According to DFT-PBEsol, trigonal TaMoFe₄ (P3̄m1, #164) (remark: doubtful) has a C13 of 157.6 GPa, a C33 of 401.8 GPa, a C44 of 113.2 GPa, a max. atomic spin moment ms of 1.042 μB, a VRH Poisson's ratio of 0.282 and a longitudinal acoustic velocity (polycrystalline average) of 6.054 km s⁻¹.
According to DFT-r2SCAN, rhombohedral NaSr₃SbO₆ (R3̄c, #167) has an energy above the convex hull of 0.0 meV per atom, a cohesion energy of 4.95 eV per atom, a crystallographic density Dx of 5.23 g/cm³ and a ΔEf with SOC of -2.582 eV per atom.
According to MACE-MPA-0 (machine-learned potential), Au substituting for Mg in MgBi2O6 (P42/mnm) (1 in 4) has a substitutional energy of 5.66 eV.
According to HSE06 + spin-orbit coupling, hole-type charge carriers in monoclinic Zn₃Ta₂O₈ (C2/c, #15) has a Seebeck coefficient (1e+18 cm⁻³ doping, 300 K) of 755 μV K⁻¹, a Seebeck coefficient (1e+19 cm⁻³ doping, 300 K) of 556 μV K⁻¹, a Seebeck coefficient (1e+20 cm⁻³ doping, 300 K) of 359 μV K⁻¹ and a Seebeck coefficient (1e+21 cm⁻³ doping, 300 K) of 167 μV K⁻¹.
At the DFT-PBEsol level, Zr on the Ti site (Zr_Ti) in trigonal Nb₃TiC₂Ge₂ (P3m1, #156) (1 out of 4) shows a substitutional energy of 0.07 eV.
According to DFT-PBEsol, rhombohedral Ga₅B₃P₈ (R3m, #160) has a lowest zone-center optical phonon frequency (negative if imaginary) of 48.16 cm-1, an average lattice thermal conductivity at room temperature of 27.97 W/mK, a κL perpendicular to c at room temperature of 29.95 W/mK, a lattice thermal conductivity parallel to c (300 K) of 24.02 W/mK and an isotropic average of the lattice thermal conductivity tensor at room temperature in the absence of isotopic disorder of 29.36 W/mK.
According to MS1, a neutral Sr-on-Ta antisite in Ba3SrTa2O9 (P63/m) (30-atom cell) (remark: doubtful: the cell, or its vacuum, may be too small for this result) has a calculated largest eigenvalue gap in the neighborhood of the Fermi level of 2.485 eV and a calculated energy of the lowest unoccupied state relative to the highest occupied state of 0.636 eV.
At the r2SCAN+rVV10 level, monoclinic Zn₂Sn₂Sb₃As (C2, #5) shows a principal EFG component Vzz at the Zn site of -1.18 ×10²¹ V/m², an EFG asymmetry parameter η at the Zn site of 0.32, an absolute value of eQV_zz/h at the zinc nucleus of 3.47 MHz, a frequency of the uppermost Zn NQR line of 1.02 MHz, a principal EFG component Vzz at the Sn site of -2.17 ×10²¹ V/m² and an EFG asymmetry parameter η at the Sn site of 0.93.
According to PBE0, a complex of Y on the Hf site and Ga on the Hf site (Y_Hf–Ga_Hf) in HfZrO₄ (Pc, #7) (chemically ordered alloy) (remark: the host may rearrange around Ga_Hf–Y_Hf(0)) has a trap level Et − Ev (0/1−) of 1.40 eV.
At the DFT-r2SCAN level, rhombohedral Li₄Tm₃YS₈ (R3̄m, #166) shows an atomic volume of 19.9 A^3/atom.
According to r2SCAN-L, β-MgAgSb (remark: doubtful: it includes the strain energy of another functional's geometry) has an E_f of -0.20 eV per atom.
According to DFT-r2SCAN, a neutral Ga vacancy (V_Ga) in cubic MgCo₆GaC₂ (Fm3̄m, #225) (40 atoms per supercell) has an electronic DOS in a window of about ±0.4 eV centered on the Fermi energy of 0.569 states/eV per atom, a spin polarisation near the Fermi level of -13.98 %, a total spin moment per cell of 16.17 μB and a max. atomic spin moment ms of 1.121 μB.